We ran r²SCAN+rVV10 on Ba2YInS5 (Cmc21) and found that its electric field gradient (EFG) V_zz at yttrium nuclei is 2.18 ×10²¹ V/m², its (V_xx − V_yy)/V_zz at the Y site is 0.91, its electric field gradient (EFG) V_zz at indium nuclei is 11.8 ×10²¹ V/m², its (V_xx − V_yy)/V_zz at the In site is 0.77, its magnitude of the In quadrupole coupling constant is 220 MHz and its highest In NQR frequency is 34.9 MHz.
When the (001) surface of tetragonal AuPt3Mg4 (P4/mmm) (top layer Mg, then Pt, Mg, Pt, Mg and Pt and, on the other side, top layer Au, then Mg) is calculated with DFT (r2SCAN), the mean specific surface energy is 1.18 J/m2 and the mean direction-averaged surface stress (tensile positive) is 1.7 N/m.
When triclinic Sn2AlNaF8 (P-1) is calculated with r²SCAN shifted to the HSE06 gap, the long-wavelength limit of the optical refractive index n_∞ is 1.60, the high-frequency dielectric constant is 2.57, the n at 589 nm is 1.63, the long-wavelength birefringence is 0.055, the birefringence at 589 nm is 0.067 and the Abbe no. is 31.
When orthorhombic Sn2CuSr (Cmcm) is calculated with DFT (r2SCAN) (remark: without LO-TO splitting), the highest-frequency Γ mode without LO–TO splitting is 203 cm⁻¹.
When monoclinic ZnCd2Li6Si3Se12 (Pc) is calculated with r²SCAN+rVV10, the formation enthalpy is -0.96 eV per atom.
We ran r²SCAN+rVV10 on C8H8N18O8 (P-1) and found that its effective electron mass at 15° to the [10−1] direction is 29 m₀.
We ran r²SCAN+rVV10 on Y6As5Te (C2/m) and found that its average Bader volume of Y is 15.7 Å3, its average Bader volume of As is 33.9 Å3 and its average Bader volume of Te is 38.0 Å3.
When rhombohedral UTl2KBr6 (R3) is calculated with r²SCAN+U, the electric field gradient (EFG) V_zz at potassium nuclei is 0.53 ×10²¹ V/m², the (V_xx − V_yy)/V_zz at the K site is 0.00, the magnitude of the K quadrupole coupling constant is 0.772 MHz and the highest K NQR frequency is 0.386 MHz.
When As substituting for P in BaHfP2O8 (C2/m) (1 in 6) is calculated with rVV10 (remark: doubtful: it includes the strain energy of another functional's geometry), the substitution energy E_sub is 4.21 eV.
We ran r²SCAN+SOC on tetragonal Ir6RhFe (P4/mmm) and found that its orbital moment of Rh for c-axis magnetisation is -0.001 Bohr magnetons and its orbital magnetic moment of rhodium with spins along the a axis is 0.022 Bohr magnetons.
When a CdSiAs2(110)/BeTe(110) junction is calculated with r²SCAN+rVV10, the interfacial separation energy per unit area is 1.20 J/m2, the shortest cross-interface distance d_min is 2.19 Å and the interface dipole Δ is -0.01 eV.
We ran PET-OMAD-S (machine-learned potential) on TiMo2AlC2 (P63/mmc) and found that its elastic stiffness constant C44 is 152.9 GPa, its Voigt-Reuss-Hill Poisson ratio ν_VRH is 0.246, its polycrystalline longitudinal sound velocity is 7.472 km/s, its transverse sound velocity v_t of the polycrystalline aggregate is 4.335 km/s and its θ_D from elastic constants is 627.8 K.